Calculated properties

At the r2SCAN meta-GGA level, alpha-quartz SiO2 (P3221) shows a volume of the conventional unit cell (Z = 3) of 113.5 Å³.